## Sr2Ca2Bi2Se (I4/mmm)
HSE06 + SOC results
intrinsic electrical conductivity in the a direction divided by the relaxation time at 300 K: 4.5e-05 ×10¹⁸ per Ω m s
intrinsic electrical conductivity in the a direction divided by the relaxation time at 600 K: 0.014 ×10¹⁸ per Ω m s
intrinsic electrical conductivity in the a direction divided by the relaxation time at 900 K: 0.13 ×10¹⁸ per Ω m s
c-axis electrical conductivity per relaxation time σ/τ of the undoped material at 300 K: 6.1e-05 ×10¹⁸ per Ω m s

## Cu2ZnGeTe2S2 (C2, #5)
r2SCAN + SOC results
remark: The undoped crystal's own electrons and holes change the coefficient by 10 μV/K or more up to 10¹⁹ per cm³ at 600 K and up to 10²⁰ at 900 K, and the second set's often at heavier doping and lower temperature too. Those values, of which some even have their sign reversed, hang on the gap, and on giving electrons and holes the same relaxation time. r2SCAN usually makes a gap too narrow. HSE06 gives these bands a gap of 0.93 eV
undoped electrical conductivity over relaxation time at 300 K: 0.0024 ×10¹⁸ per Ω m s
undoped electrical conductivity over relaxation time at 600 K: 0.20 ×10¹⁸ per Ω m s
undoped electrical conductivity over relaxation time at 900 K: 1.2 ×10¹⁸ per Ω m s

## BaSrGaGeN (P21/m)
r2SCAN + SOC results
remark: The undoped crystal's own electrons and holes change the coefficient by 10 μV/K or more up to 10¹⁹ per cm³ at 300 K, up to 10²⁰ at 600 K and up to 10²⁰ at 900 K, and the second set's often at heavier doping and lower temperature too. Those values hang on the gap, and on giving electrons and holes the same relaxation time. r2SCAN usually makes a gap too narrow. HSE06 gives these bands a gap of 0.37 eV
undoped electrical conductivity over relaxation time at 300 K: 0.47 ×10¹⁸ per Ω m s
undoped electrical conductivity over relaxation time at 600 K: 3.2 ×10¹⁸ per Ω m s
undoped electrical conductivity over relaxation time at 900 K: 7.5 ×10¹⁸ per Ω m s

## TiAsTe (Immm)
r2SCAN + SOC results
remark: The undoped crystal's own electrons and holes change the coefficient by 10 μV/K or more up to 10²¹ per cm³ at 300 K, up to 10²¹ at 600 K and up to 10²¹ at 900 K, and the second set's often at heavier doping and lower temperature too. Those values, of which some even have their sign reversed, hang on the overlap, and on giving electrons and holes the same relaxation time. r2SCAN can close a real gap. HSE06 gives these bands no gap
intrinsic electrical conductivity in the a direction divided by the relaxation time at 300 K: 61 ×10¹⁸ per Ω m s
intrinsic electrical conductivity in the a direction divided by the relaxation time at 600 K: 64 ×10¹⁸ per Ω m s
intrinsic electrical conductivity in the a direction divided by the relaxation time at 900 K: 69 ×10¹⁸ per Ω m s
undoped electrical conductivity over relaxation time along the b axis at 300 K: 21 ×10¹⁸ per Ω m s
undoped electrical conductivity over relaxation time along the b axis at 600 K: 30 ×10¹⁸ per Ω m s
undoped electrical conductivity over relaxation time along the b axis at 900 K: 45 ×10¹⁸ per Ω m s

## HoCuGe (P63/mmc, #194)
HSE06 hybrid DFT results
intrinsic electrical conductivity in the a direction divided by the relaxation time at 300 K: 230 ×10¹⁸ per Ω m s
intrinsic electrical conductivity in the a direction divided by the relaxation time at 600 K: 230 ×10¹⁸ per Ω m s
intrinsic electrical conductivity in the a direction divided by the relaxation time at 900 K: 230 ×10¹⁸ per Ω m s
c-axis electrical conductivity per relaxation time σ/τ of the undoped material at 300 K: 75 ×10¹⁸ per Ω m s
c-axis electrical conductivity per relaxation time σ/τ of the undoped material at 600 K: 79 ×10¹⁸ per Ω m s
c-axis electrical conductivity per relaxation time σ/τ of the undoped material at 900 K: 87 ×10¹⁸ per Ω m s

## SbSe (Imm2, #44)
HSE06 + SOC results
intrinsic electrical conductivity in the a direction divided by the relaxation time at 300 K: 1.3 ×10¹⁸ per Ω m s
intrinsic electrical conductivity in the a direction divided by the relaxation time at 600 K: 7.3 ×10¹⁸ per Ω m s
intrinsic electrical conductivity in the a direction divided by the relaxation time at 900 K: 19 ×10¹⁸ per Ω m s
undoped electrical conductivity over relaxation time along the b axis at 300 K: 0.29 ×10¹⁸ per Ω m s
undoped electrical conductivity over relaxation time along the b axis at 600 K: 0.83 ×10¹⁸ per Ω m s
undoped electrical conductivity over relaxation time along the b axis at 900 K: 1.7 ×10¹⁸ per Ω m s

## silver(II) oxide (P21/c, #14)
r2SCAN + SOC results
remark: The undoped crystal's own electrons and holes change the coefficient by 10 μV/K or more up to 10¹⁹ per cm³ at 300 K, up to 10²⁰ at 600 K and up to 10²¹ at 900 K, and the second set's often at heavier doping and lower temperature too. Those values, of which some even have their sign reversed, hang on the gap, and on giving electrons and holes the same relaxation time. r2SCAN usually makes a gap too narrow. HSE06 gives these bands a gap of 0.84 eV
intrinsic conductivity per relaxation time σ/τ at 300 K along the least conductive axis: 0.18 ×10¹⁸ per Ω m s
intrinsic conductivity per relaxation time σ/τ at 600 K along the least conductive axis: 2.3 ×10¹⁸ per Ω m s
intrinsic conductivity per relaxation time σ/τ at 900 K along the least conductive axis: 6.5 ×10¹⁸ per Ω m s

## potassium triselenide (Cmc21, #36)
HSE06 + SOC results
undoped electrical conductivity over relaxation time at 900 K: 0.0016 ×10¹⁸ per Ω m s

## TaNiP2 (Pnma, #62)
r2SCAN + SOC results
remark: The undoped crystal's own electrons and holes change the coefficient by 10 μV/K or more up to 10²¹ per cm³ at 300 K, up to 10²¹ at 600 K and up to 10²¹ at 900 K, and the second set's often at heavier doping and lower temperature too. Those values hang on the overlap, and on giving electrons and holes the same relaxation time. r2SCAN can close a real gap
c-axis electrical conductivity per relaxation time σ/τ of the undoped material at 300 K: 110 ×10¹⁸ per Ω m s
c-axis electrical conductivity per relaxation time σ/τ of the undoped material at 600 K: 100 ×10¹⁸ per Ω m s
c-axis electrical conductivity per relaxation time σ/τ of the undoped material at 900 K: 100 ×10¹⁸ per Ω m s

## SrBiCuSe3 (P21/m, #11)
HSE06 + SOC results
undoped electrical conductivity over relaxation time at 600 K: 0.0017 ×10¹⁸ per Ω m s
undoped electrical conductivity over relaxation time at 900 K: 0.047 ×10¹⁸ per Ω m s

## CaCu2O4 (I41/a, #88)
r2SCAN + SOC results
remark: The undoped crystal's own electrons and holes change the coefficient by 10 μV/K or more up to 10¹⁸ per cm³ at 600 K and up to 10¹⁹ at 900 K, and the second set's often at heavier doping and lower temperature too. Those values, of which some even have their sign reversed, hang on the gap, and on giving electrons and holes the same relaxation time. r2SCAN usually makes a gap too narrow; The holes are so heavy that they may hop rather than move in bands, which the calculation assumes
undoped electrical conductivity over relaxation time at 600 K: 0.0013 ×10¹⁸ per Ω m s
undoped electrical conductivity over relaxation time at 900 K: 0.044 ×10¹⁸ per Ω m s

## K2SrCdSb2 (Pmc21)
r2SCAN + SOC results
remark: The undoped crystal's own electrons and holes change the coefficient by 10 μV/K or more up to 10¹⁸ per cm³ at 600 K and up to 10¹⁹ at 900 K, and the second set's often at heavier doping and lower temperature too. Those values hang on the gap, and on giving electrons and holes the same relaxation time. r2SCAN usually makes a gap too narrow. HSE06 gives these bands a gap of 0.73 eV
undoped electrical conductivity over relaxation time at 300 K: 1.3e-05 ×10¹⁸ per Ω m s
undoped electrical conductivity over relaxation time at 600 K: 0.010 ×10¹⁸ per Ω m s
undoped electrical conductivity over relaxation time at 900 K: 0.12 ×10¹⁸ per Ω m s